{"compound": "nickel platinum fluoride (NiPtF₆)", "space_group": "R3̄", "method": "r2SCAN+U", "magnetic moment [μB per formula unit]": 2.0}
{"compound": "MnOCl", "space_group": "Pmmn", "method": "GGA-PBE", "magnetic moment [μB per formula unit]": 4.00}
{"compound": "Ba2Cu2PdO5", "space_group": "Cmmm", "method": "r²SCAN", "magnetic moment [μB per formula unit]": 0.00}
{"compound": "Co-Cu compound CoCu", "space_group": "Pmmn", "method": "GGA-PBEsol", "remark": "another spin order may be lower", "magnetic moment [μB per formula unit]": 1.48}
{"compound": "cesium sodium iron fluoride (Cs₂NaFeF₆)", "space_group": "Fm3̄m", "method": "PBE+U", "remark": "other calculations of this phase find no net moment", "magnetic moment [μB per formula unit]": 5.0}
{"compound": "EuLi₂GeS₄", "space_group": "I4̄2m", "method": "GGA-PBEsol", "remark": "in its own antiferromagnetic order", "magnetic moment [μB per formula unit]": 0.00}
{"compound": "strontium barium rhodium oxide (SrBaRhO₄)", "space_group": "I4mm", "method": "GGA-PBE", "remark": "doubtful", "magnetic moment [μB per formula unit]": 0.93}
{"compound": "Am-Pd-Au compound Am₄Pd₃Au", "space_group": "Pmm2", "method": "r²SCAN", "magnetic moment [μB per formula unit]": 28.20}
{"compound": "iron aluminum germanide (Fe₃AlGe)", "space_group": "Pm3̄m", "method": "LAK", "remark": "another spin order may be lower", "magnetic moment [μB per formula unit]": 6.60}
{"compound": "Cu₂Sr₃O₄Br₂", "space_group": "I4/mmm", "method": "rev-vdW-DF2", "magnetic moment [μB per formula unit]": 0.00}
{"compound": "CuLiP₂O₆", "space_group": "C2/c", "method": "r²SCAN", "magnetic moment [μB per formula unit]": 0.00}
{"compound": "europium platinum arsenide (Eu₂Pt₆As₃)", "space_group": "I4₁/amd", "method": "PBE+U", "remark": "another spin order may be lower", "magnetic moment [μB per formula unit]": 13.96}
{"compound": "neodymium nickel sulfide (Nd₅NiS₄)", "space_group": "C2/m", "method": "r²SCAN", "remark": "4f moments left out", "magnetic moment [μB per formula unit]": 0.00}
{"compound": "manganese iron germanide (MnFe₃Ge₄)", "space_group": "R3", "method": "r²SCAN", "magnetic moment [μB per formula unit]": 7.16}
{"compound": "niobium selenide (NbSe₃)", "space_group": "P2₁/m", "method": "DFT-LDA", "magnetic moment [μB per formula unit]": 0.00}
{"compound": "SrAs₂O₆", "space_group": "P3̄1m", "method": "GGA-PBEsol", "magnetic moment [μB per formula unit]": 0.00}
{"compound": "Pd-In-Sn compound PdIn₂Sn₂", "space_group": "P4bm", "method": "r²SCAN", "magnetic moment [μB per formula unit]": 0.00}
{"compound": "Ta₂Ti₂Cu₃NaO₁₂", "space_group": "Pn3̄", "method": "r²SCAN", "remark": "the magnetic order is undecided", "magnetic moment [μB per formula unit]": 2.0}
{"compound": "MgLuBC₂", "space_group": "C2/m", "method": "r²SCAN", "magnetic moment [μB per formula unit]": 0.00}
{"compound": "neodymium chromium oxide (NdCrO₄)", "space_group": "I4₁/amd", "method": "r2SCAN+U", "remark": "4f moments left out", "magnetic moment [μB per formula unit]": 0.00}
{"compound": "dysprosium magnesium sulfide (DyMg₂S₃)", "space_group": "P3̄m1", "method": "r2SCAN+rVV10", "remark": "4f moments left out", "magnetic moment [μB per formula unit]": 0.00}
{"compound": "Ni₂SbAs", "space_group": "Pmmn", "method": "r²SCAN", "magnetic moment [μB per formula unit]": 0.00}
{"compound": "sodium copper tin fluoride (NaCu₂SnF₈)", "space_group": "Cmmm", "method": "r²SCAN", "magnetic moment [μB per formula unit]": 1.00}
{"compound": "VW₃SSe₇", "space_group": "P3m1", "method": "DFT-LDA", "magnetic moment [μB per formula unit]": 0.22}
{"compound": "NaHF₂", "space_group": "P6₃/mmc", "method": "optB86b-vdW", "magnetic moment [μB per formula unit]": 0.00}
{"compound": "Ti5Zn4Al", "space_group": "P4/mmm", "method": "HISS", "magnetic moment [μB per formula unit]": 4.89}
{"compound": "LaUOF5", "space_group": "P-6m2", "method": "r²SCAN", "magnetic moment [μB per formula unit]": 0.00}
{"compound": "rhenium beryllium aluminum silicide (Re₃BeAlSi₄)", "space_group": "P4/nmm", "method": "r²SCAN", "magnetic moment [μB per formula unit]": 0.00}
{"compound": "keatite (SiO2)", "space_group": "P43212", "method": "r2SCAN+rVV10", "magnetic moment [μB per formula unit]": 0.00}
{"compound": "Co-Pd compound Co₅Pd", "space_group": "P3̄m1", "method": "r²SCAN", "magnetic moment [μB per formula unit]": 9.24}
{"compound": "La-Fe-Ga compound LaFeGa₃", "space_group": "P6₃/mmc", "method": "GGA-PBE", "remark": "another spin order may be lower", "magnetic moment [μB per formula unit]": 1.98}
{"compound": "Ca2LaGaS5", "space_group": "P21/m", "method": "r²SCAN", "magnetic moment [μB per formula unit]": 0.00}